Simulation summary

r²SCAN predicts that orthorhombic AlNi2Gd2 in Immm has a unit-cell volume (Z = 2) of 189.3 Å³.
r2SCAN+rVV10 gives orthorhombic RbBC8 in Ama2 a unit-cell volume of 1118 Å³ and a number of formula units Z of 8.
MACE-MPA-0 (machine-learned potential) gives tetragonal Ru3Cr5 in P4/mmm a cell volume V of 101.5 Å³ and a number of formula units Z of 1.
GGA-PBEsol gives rhombohedral SrGe2 in R-3m a unit-cell volume (hexagonal axes, 9 atoms) of 233.5 Å³.
rev-vdW-DF2 predicts that trigonal HfK2I6 in P-3 has a unit cell volume of 369.8 Å³, a number of formula units Z of 1 and a volume per atom of 41.09 Å³.
r2SCAN+rVV10 gives orthorhombic Cu2KCsI4 in I222 a unit cell volume (16 atoms) of 640.5 Å³ and a volume per atom of 40.03 Å³.
revPBE gives monoclinic Al2GaInO6 in Cm a unit-cell volume of 228.9 Å³ and a number of formula units Z of 2.
r²SCAN gives romarchite (SnO) a unit cell volume of 71.60 Å³ and a number of formula units Z of 2.
r²SCAN predicts that HfNi3H in Pm-3m has a unit cell volume of 53.25 Å³ and a number of formula units Z of 1.
rev-vdW-DF2 gives monoclinic Pt2SnTaS8 in P2/m a cell volume V of 242.5 Å³ and a number of atoms in the cell of 12.
r²SCAN gives cubic Pt6Sc2B in Fm-3m a unit cell volume of 549.5 Å³ and a number of formula units Z of 4.
rVV10 gives orthorhombic C5H3I2N in Fmm2 a unit cell volume of 693.6 Å³ and a number of atoms in the cell of 44.
r²SCAN predicts that rock-salt LaSb in Fm-3m has a cell volume V of 282.7 Å³ and a number of formula units Z of 4.
GGA-PBEsol predicts that hexagonal AlNiY in P-62m has a volume of the conventional unit cell (9 atoms) of 158.4 Å³.
optB88-vdW predicts that MgSc3Pd2 in P4/mmm has a volume of the unit cell (Z = 1) of 116.1 Å³.
SevenNet-l3i5 (machine-learned potential) gives MgSnHg2S4 in Cm a conventional cell volume (Z = 2) of 390.8 Å³.
r²SCAN gives orthorhombic MoRuCN in Amm2 a conventional cell volume of 160.9 Å³, a number of atoms in the cell of 16 and a volume per atom of 10.05 Å³.
MACE-MPA-0 (machine-learned potential) predicts that Cs2PdH4 in P42/mnm has a unit cell volume of 345.2 Å³, a number of formula units Z of 2 and a volume per atom of 24.66 Å³.
GAM predicts that monoclinic AgPd4 in C2/m has a cell volume (10 atoms) of 166.2 Å³ and a volume per atom of 16.62 Å³.
GGA-PBEsol gives Rb2BrI in P4/mmm a cell volume (4 atoms) of 150.4 Å³ and a volume per atom of 37.59 Å³.
rev-vdW-DF2 gives tetragonal HgF in I4/mmm a unit-cell volume (8 atoms) of 152.3 Å³.
r²SCAN gives VOs in Pm-3m a unit cell volume (Z = 1) of 27.26 Å³.
GGA-PBEsol gives Hg3ZnSTe3 in R3m a unit-cell volume (hexagonal axes) of 726.0 Å³ and a number of formula units Z of 3.
GAM gives YOBr in P4/nmm a unit-cell volume of 134.8 Å³ and a number of formula units Z of 2.